Simulation summary

KLi6ZrO6 [R-3m, rhombohedral] was studied in DFT-r2SCAN, where its energy above the convex hull equals 50 meV per atom, its E_coh equals 4.62 eV per atom, its density of states at the Fermi level equals 0.43 per eV per atom, its unenhanced Sommerfeld coefficient γ equals 14.3 mJ/(mol K²) and its crystallographic density Dx equals 3.05 g/cm3. RbIn2UBr8 [P2/m] was studied in r²SCAN+rVV10, where its energy above the convex hull equals 144 meV per atom, its E_coh equals 3.26 eV per atom, its density of states at the Fermi level equals 0.35 per eV per atom, its unenhanced Sommerfeld coefficient γ equals 9.8 mJ/(mol K²), its crystallographic density Dx equals 4.45 g/cm3 and its heat of formation with spin-orbit effects included equals -1.257 eV per atom. Sr2Pd3SnAs4 [P-4m2, tetragonal] was studied in DFT-r2SCAN, where its energy above the convex hull equals 107 meV per atom, its E_coh equals 3.77 eV per atom, its density of states at the Fermi level equals 0.35 per eV per atom, its unenhanced Sommerfeld coefficient γ equals 8.3 mJ/(mol K²), its crystallographic density Dx equals 7.04 g/cm3 and its heat of formation with spin-orbit effects included equals -0.701 eV per atom. Within DFT-r2SCAN, Sr5Pd4 [C2/m] is found to have an energy above the convex hull of 22 meV per atom, an E_coh of 3.37 eV per atom, a density of states at the Fermi level of 0.33 per eV per atom, an unenhanced Sommerfeld coefficient γ of 6.93 mJ/(mol K²) and a crystallographic density Dx of 5.29 g/cm3. CsMnUS3 [Cmcm, orthorhombic] was studied in r²SCAN+rVV10, where its energy above the convex hull equals 3 meV per atom, its E_coh equals 4.84 eV per atom, its density of states at the Fermi level equals 0.21 per eV per atom, its unenhanced Sommerfeld coefficient γ equals 2.94 mJ/(mol K²), its crystallographic density Dx equals 5.28 g/cm3 and its heat of formation with spin-orbit effects included equals -1.585 eV per atom. NbNiSi [Pnma, orthorhombic] was studied in DFT-r2SCAN, where its energy above the convex hull equals 0.0 meV per atom, its E_coh equals 6.01 eV per atom, its density of states at the Fermi level equals 0.61 per eV per atom, its unenhanced Sommerfeld coefficient γ equals 4.29 mJ/(mol K²) and its crystallographic density Dx equals 7.43 g/cm3. Within r²SCAN+rVV10, RbCuZrTeS2 [Cmcm] is found to have an energy above the convex hull of 40 meV per atom, an E_coh of 4.55 eV per atom, a density of states at the Fermi level of 0.05 per eV per atom, an unenhanced Sommerfeld coefficient γ of 0.72 mJ/(mol K²), a crystallographic density Dx of 4.55 g/cm3 and a heat of formation with spin-orbit effects included of -1.278 eV per atom. Within DFT-r2SCAN, Pr2Re3Si5 [P4/mnc] (remark: 4f levels left out) is found to have an energy above the convex hull of 3 meV per atom, a density of states at the Fermi level of 0.37 per eV per atom, an unenhanced Sommerfeld coefficient γ of 8.8 mJ/(mol K²), a crystallographic density Dx of 9.32 g/cm3 and a heat of formation with spin-orbit effects included of -0.563 eV per atom. Within DFT-r2SCAN, CoCu5 [C2/m, monoclinic] is found to have an energy above the convex hull of 85 meV per atom, an E_coh of 3.95 eV per atom, a density of states at the Fermi level of 0.39 per eV per atom, an unenhanced Sommerfeld coefficient γ of 5.46 mJ/(mol K²) and a crystallographic density Dx of 9.12 g/cm3. La4RuAu3 [P4/mmm, tetragonal] was studied in DFT-r2SCAN, where its energy above the convex hull equals 85 meV per atom, its E_coh equals 4.70 eV per atom, its density of states at the Fermi level equals 0.75 per eV per atom, its unenhanced Sommerfeld coefficient γ equals 14.24 mJ/(mol K²), its crystallographic density Dx equals 10.08 g/cm3 and its heat of formation with spin-orbit effects included equals -0.673 eV per atom. Within DFT-r2SCAN, Ca2Pt3AuSi4 [P-4m2] is found to have an energy above the convex hull of 6 meV per atom, an E_coh of 5.22 eV per atom, a density of states at the Fermi level of 0.36 per eV per atom, an unenhanced Sommerfeld coefficient γ of 8.5 mJ/(mol K²), a crystallographic density Dx of 9.11 g/cm3 and a heat of formation with spin-orbit effects included of -0.886 eV per atom. Within DFT-r2SCAN, Sr2CuAl2 [Immm, orthorhombic] is found to have an energy above the convex hull of 101 meV per atom, an E_coh of 3.09 eV per atom, a density of states at the Fermi level of 0.60 per eV per atom, an unenhanced Sommerfeld coefficient γ of 7.05 mJ/(mol K²) and a crystallographic density Dx of 3.71 g/cm3. LaRhPtGa2 [P4/nmm, tetragonal] was studied in DFT-r2SCAN, where its energy above the convex hull equals 92 meV per atom, its E_coh equals 5.08 eV per atom, its density of states at the Fermi level equals 0.75 per eV per atom, its unenhanced Sommerfeld coefficient γ equals 8.85 mJ/(mol K²), its crystallographic density Dx equals 9.98 g/cm3 and its heat of formation with spin-orbit effects included equals -0.922 eV per atom. NbW3 [Fm-3m, cubic] was studied in DFT-r2SCAN, where its energy above the convex hull equals 0.0 meV per atom, its E_coh equals 7.65 eV per atom, its density of states at the Fermi level equals 0.42 per eV per atom, its unenhanced Sommerfeld coefficient γ equals 4.00 mJ/(mol K²), its crystallographic density Dx equals 16.4 g/cm3 and its heat of formation with spin-orbit effects included equals -0.052 eV per atom. YCoOs [Imma, orthorhombic] was studied in DFT-r2SCAN, where its energy above the convex hull equals 0.0 meV per atom, its E_coh equals 5.91 eV per atom, its density of states at the Fermi level equals 0.46 per eV per atom, its unenhanced Sommerfeld coefficient γ equals 3.24 mJ/(mol K²), its crystallographic density Dx equals 11.08 g/cm3 and its heat of formation with spin-orbit effects included equals -0.264 eV per atom. Within DFT-r2SCAN, Pd2Pt2Au3 [C2/m, monoclinic] is found to have an energy above the convex hull of 45 meV per atom, an E_coh of 4.29 eV per atom, a density of states at the Fermi level of 0.67 per eV per atom, an unenhanced Sommerfeld coefficient γ of 10.99 mJ/(mol K²), a crystallographic density Dx of 17.62 g/cm3 and a heat of formation with spin-orbit effects included of -0.042 eV per atom. Within DFT-r2SCAN, Ca8Pd3Ag2 [Cmmm, orthorhombic] is found to have an energy above the convex hull of 82 meV per atom, an E_coh of 3.06 eV per atom, a density of states at the Fermi level of 0.43 per eV per atom, an unenhanced Sommerfeld coefficient γ of 13.3 mJ/(mol K²) and a crystallographic density Dx of 3.86 g/cm3. Within DFT-r2SCAN, FeNi3Zn2 [P4/mmm, tetragonal] is found to have an energy above the convex hull of 23 meV per atom, an E_coh of 3.78 eV per atom, a density of states at the Fermi level of 0.54 per eV per atom, an unenhanced Sommerfeld coefficient γ of 7.68 mJ/(mol K²) and a crystallographic density Dx of 8.73 g/cm3. La3Pd2Al4 [C2/m, monoclinic] was studied in DFT-r2SCAN, where its energy above the convex hull equals 91 meV per atom, its E_coh equals 4.47 eV per atom, its density of states at the Fermi level equals 0.71 per eV per atom, its unenhanced Sommerfeld coefficient γ equals 15.12 mJ/(mol K²) and its crystallographic density Dx equals 5.76 g/cm3. Within DFT-r2SCAN, PtAuGa [Imm2, orthorhombic] is found to have an energy above the convex hull of 109 meV per atom, an E_coh of 4.34 eV per atom, a density of states at the Fermi level of 0.34 per eV per atom, an unenhanced Sommerfeld coefficient γ of 2.40 mJ/(mol K²), a crystallographic density Dx of 14.8 g/cm3 and a heat of formation with spin-orbit effects included of -0.340 eV per atom. Within DFT-r2SCAN, Co4RhIr3 [C2/m, monoclinic] is found to have an energy above the convex hull of 76 meV per atom, an E_coh of 5.65 eV per atom, a density of states at the Fermi level of 1.06 per eV per atom, an unenhanced Sommerfeld coefficient γ of 20.00 mJ/(mol K²), a crystallographic density Dx of 14.99 g/cm3 and a heat of formation with spin-orbit effects included of 0.056 eV per atom. Within DFT-r2SCAN, AgTa4S8 [P6_3/mmc, hexagonal] is found to have an energy above the convex hull of 0.0 meV per atom, an E_coh of 5.61 eV per atom, a density of states at the Fermi level of 0.40 per eV per atom, an unenhanced Sommerfeld coefficient γ of 12.3 mJ/(mol K²), a crystallographic density Dx of 6.96 g/cm3 and a heat of formation with spin-orbit effects included of -1.120 eV per atom. Within DFT-r2SCAN, AuCu3-type LuPt3 is found to have an energy above the convex hull of 0.0 meV per atom, an E_coh of 6.46 eV per atom, a density of states at the Fermi level of 0.74 per eV per atom, an unenhanced Sommerfeld coefficient γ of 7.00 mJ/(mol K²), a crystallographic density Dx of 18.98 g/cm3 and a heat of formation with spin-orbit effects included of -1.085 eV per atom. SrAu2GaAl [P4/nmm, tetragonal] was studied in DFT-r2SCAN, where its energy above the convex hull equals 14 meV per atom, its E_coh equals 3.68 eV per atom, its density of states at the Fermi level equals 0.46 per eV per atom, its unenhanced Sommerfeld coefficient γ equals 5.40 mJ/(mol K²), its crystallographic density Dx equals 9.01 g/cm3 and its heat of formation with spin-orbit effects included equals -0.687 eV per atom. YAu4In [P4/mmm, tetragonal] was studied in DFT-r2SCAN, where its energy above the convex hull equals 90 meV per atom, its E_coh equals 3.88 eV per atom, its density of states at the Fermi level equals 0.37 per eV per atom, its unenhanced Sommerfeld coefficient γ equals 5.22 mJ/(mol K²), its crystallographic density Dx equals 13.57 g/cm3 and its heat of formation with spin-orbit effects included equals -0.510 eV per atom. Within DFT-r2SCAN, Y5Cr2C7 [Cmmm, orthorhombic] is found to have an energy above the convex hull of 50 meV per atom, an E_coh of 6.14 eV per atom, a density of states at the Fermi level of 0.29 per eV per atom, an unenhanced Sommerfeld coefficient γ of 9.5 mJ/(mol K²) and a crystallographic density Dx of 5.31 g/cm3. Within DFT-r2SCAN, YMg6Ag4 [P-6m2, hexagonal] is found to have an energy above the convex hull of 49 meV per atom, an E_coh of 2.51 eV per atom, a density of states at the Fermi level of 0.49 per eV per atom, an unenhanced Sommerfeld coefficient γ of 12.6 mJ/(mol K²) and a crystallographic density Dx of 4.82 g/cm3. Sc4RhGa3 [Pmm2, orthorhombic] was studied in DFT-r2SCAN, where its energy above the convex hull equals 49 meV per atom, its E_coh equals 4.49 eV per atom, its density of states at the Fermi level equals 0.61 per eV per atom, its unenhanced Sommerfeld coefficient γ equals 11.60 mJ/(mol K²) and its crystallographic density Dx equals 5.37 g/cm3. Within DFT-r2SCAN, Ag7Ga2Al2 [Imm2] is found to have an energy above the convex hull of 57 meV per atom, an E_coh of 2.99 eV per atom, a density of states at the Fermi level of 0.25 per eV per atom, an unenhanced Sommerfeld coefficient γ of 6.5 mJ/(mol K²) and a crystallographic density Dx of 8.41 g/cm3. Tl2Cr2TaSe6 [C2/m, monoclinic] was studied in r²SCAN+rVV10, where its energy above the convex hull equals 73 meV per atom, its E_coh equals 4.06 eV per atom, its density of states at the Fermi level equals 0.15 per eV per atom, its unenhanced Sommerfeld coefficient γ equals 4.0 mJ/(mol K²), its crystallographic density Dx equals 7.05 g/cm3 and its heat of formation with spin-orbit effects included equals -0.690 eV per atom. Hf6AlSn2 [P-62m, hexagonal] was studied in DFT-r2SCAN, where its energy above the convex hull equals 17 meV per atom, its E_coh equals 5.74 eV per atom, its density of states at the Fermi level equals 0.49 per eV per atom, its unenhanced Sommerfeld coefficient γ equals 10.35 mJ/(mol K²), its crystallographic density Dx equals 11.45 g/cm3 and its heat of formation with spin-orbit effects included equals -0.382 eV per atom. TbCoSi2 [Cmcm] was studied in DFT-r2SCAN, where its energy above the convex hull equals 0.0 meV per atom, its density of states at the Fermi level equals 0.44 per eV per atom, its unenhanced Sommerfeld coefficient γ equals 4.16 mJ/(mol K²) and its crystallographic density Dx equals 7.05 g/cm3.